{"compound": "rhombohedral Pb2CdTeO6", "space_group": "R-3", "method": "r2SCAN meta-GGA", "heat of formation [eV atom⁻¹]": -1.27}